Computed values

| Formula | Symmetry | Case | Theory | Remark | Result |
|---|---|---|---|---|---|
| double perovskite Sr$_{2}$LaBiO$_{6}$ | - | hole carriers | r2SCAN+SOC | - | thermopower at 600 K for a doping level of 1e+18 cm⁻³ 780 uV/K; thermopower at 600 K for a doping level of 1e+19 cm⁻³ 581 uV/K; thermopower at 600 K for a doping level of 1e+20 cm⁻³ 384 uV/K; thermopower at 600 K for a doping level of 1e+21 cm⁻³ 199 uV/K |
| LuBiO$_{4}$ | No. 15 | electron transport | r2SCAN+SOC | The undoped crystal's own electrons and holes change the coefficient by 10 μV/K or more up to 10¹⁸ per cm³ at 900 K, and the second set's often at heavier doping and lower temperature too. Those values hang on the gap, and on giving electrons and holes the same relaxation time. r2SCAN usually makes a gap too narrow. HSE06 gives these bands a gap of 2.07 eV | thermopower at 600 K for a doping level of 1e+18 cm⁻³ -436 uV/K; thermopower at 600 K for a doping level of 1e+19 cm⁻³ -244 uV/K; thermopower at 600 K for a doping level of 1e+20 cm⁻³ -92 uV/K |
| CaScAlSiO$_{6}$ | No. 5 | electron transport | r2SCAN+SOC | - | thermopower at 600 K for a doping level of 1e+18 cm⁻³ -785 uV/K; thermopower at 600 K for a doping level of 1e+19 cm⁻³ -587 uV/K; thermopower at 600 K for a doping level of 1e+20 cm⁻³ -388 uV/K; thermopower at 600 K for a doping level of 1e+21 cm⁻³ -190 uV/K |
| YCd$_{4}$O(BO$_{3}$)$_{3}$ | No. 8 | hole carriers | r2SCAN+SOC | - | thermopower at 600 K for a doping level of 1e+18 cm⁻³ 739 uV/K; thermopower at 600 K for a doping level of 1e+19 cm⁻³ 540 uV/K; thermopower at 600 K for a doping level of 1e+20 cm⁻³ 343 uV/K; thermopower at 600 K for a doping level of 1e+21 cm⁻³ 156 uV/K |